Simulation summary

Calculations on hexagonal ScNbGaC (P-6m2) with r²SCAN yield a total magnetic moment per formula unit of 0.00 μB. Calculations on rhombohedral Zr2Nb2C3 (R-3m) with r²SCAN yield a total magnetic moment per formula unit of 0.00 μB. Calculations on RbTlMnO4 (P1) with r²SCAN (remark: another spin order may be lower) yield a total magnetic moment per formula unit of 0.99 μB. Calculations on Tm2Ti2O7 (Fd-3m) with HSE06 (remark: 4f moments left out) yield a total magnetic moment per formula unit of 0.00 μB. With r²SCAN, we obtain for shandite Co3InSnS2 a total magnetic moment per formula unit of 0.00 μB. With r2SCAN+D4, we obtain for triclinic GdIBrCl (P-1) a total magnetic moment per formula unit of 0.00 μB. With r²SCAN, we obtain for monoclinic ZnAl2SiP4 (Pc) a total magnetic moment per formula unit of 0.00 μB. With PBE, we obtain for hexagonal ScMgGa (P-62m) a total magnetic moment per formula unit of 0.00 μB.